Simulation summary

NiOs₃Rh₂Ta₂ [P-4m2]
functional: r2SCAN
E_compound − E_competing phases: 42 meV atom⁻¹
total DOS at the Fermi energy: 0.73 per eV per atom

Ba3V2O8 [R-3m]
functional: r2SCAN
B_0: 79 GPa

InMg₂Rh₄Sn [P4/mmm]
functional: r2SCAN
interband part of Im ε(ω) at a photon energy of 0.5 eV: 15
interband part of Im ε(ω) at a photon energy of 0.75 eV: 19
interband part of Im ε(ω) at a photon energy of 1 eV: 27
interband part of Im ε(ω) at a photon energy of 1.25 eV: 26
interband part of Im ε(ω) at a photon energy of 1.5 eV: 23
interband part of Im ε(ω) at a photon energy of 2 eV: 19

K2AgSbS4 [Pnn2], Sm on Ag's site
functional: HSE06
remark: 4f levels left out
(2+/0) level relative to the valence band maximum: 0.96 eV
(2+/0) level's depth below the conduction band minimum: 1.24 eV

MgNiO₃ [R-3]
functional: r²SCAN+U + spin-orbit coupling
undoped electrical conductivity over relaxation time along the a axis at 900 K: 0.00020 ×10¹⁸ per Ω m s
undoped conductivity σ along lattice vector c divided by scattering time τ at 900 K: 0.00022 ×10¹⁸ per Ω m s

cubic CdSe [F-43m], under uniaxial strain of +3% in the [110] direction
functional: LDA
min. optical phonon freq. at Γ (imag. as negative): 171.5 cm⁻¹

AuK₂P [Cmcm], Ba_{Au} defect, growth conditions giving the lowest defect formation energy
functional: r²SCAN+rVV10 with HSE06 band edges
formation energy for E_F in the middle of the band gap: 1.79 eV

InScO3 [P63/mmc], on the lattice of InGaO3
functional: PET-OMAD-S (machine-learned potential)
B_0: 243 GPa

AgCs₂F₆Ir [Fm-3m], 193Ir Mössbauer spectroscopy
functional: r2SCAN
Ir Mössbauer shift δ (w.r.t. Ir metal): -3.16 mm/s
nuclear quadrupole splitting of Ir: 0.00 mm/s

CoRu₂Sc₃ [Cmmm]
functional: r2SCAN
largest site-resolved magnetic moment: 1.22 μB
volume magnetization μ_0M: 0.00 T
abs((N_↑ − N_↓)/(N_↑ + N_↓)) at E_F: 0.00 %
lowest energy among non-FM spin configurations, referenced to FM: -80 meV per magnetic atom

CdTiN2 [R-3m]
functional: MACE-MPA-0 (machine-learned potential)
remark: without LO-TO splitting
highest-frequency Γ mode without LO–TO splitting: 597 cm⁻¹

MgMnO₆Te [P-31c]
functional: r²SCAN+U
E above hull: 0.0 meV atom⁻¹
volumetric mass density: 5.19 g/cm^3
formation enthalpy with spin-orbit coupling: -1.871 eV per atom

non-crystalline Si₀.₆₁C₀.₀₅H₀.₃₄ (ρ = 2.059 g/cm³)
functional: r²SCAN+rVV10
remark: a learned potential made the glass; the alloy has partly unmixed
vibrational specific heat (harmonic, T = 500 K): 1.05 kJ/(kg K)
vibrational specific heat (harmonic, T = 600 K): 1.10 kJ/(kg K)

HfO₄Sn [I4₁md]
functional: r²SCAN shifted to the HSE06 gap
long-wavelength limit of the optical refractive index n_∞: 1.98
optical dielectric constant: 3.91
index of refraction at 589 nm: 2.01
birefringence in the long-wavelength limit: 0.097
589 nm birefringence: 0.101
Abbe value: 41

AgPt₅Zn₄ [P4/mmm]
functional: r2SCAN
number of 5d electrons per platinum atom in filled states: 9.3
occupied Pt 5d band center relative to the Fermi level: -3.13 eV
number of 4d electrons per silver atom in filled states: 9.8
occupied Ag 4d band center relative to the Fermi level: -4.28 eV
number of 3d electrons per zinc atom in filled states: 10
occupied Zn 3d band center relative to the Fermi level: -7.31 eV

MnTa4C2S4 [P2/m]
functional: r2SCAN
electric field gradient (EFG) V_zz at manganese nuclei: -2.38 ×10²¹ V/m²
η_Q(Mn): 0.73
absolute value of eQV_zz/h at the manganese nucleus: 19.0 MHz
highest pure quadrupole resonance frequency of manganese: 5.25 MHz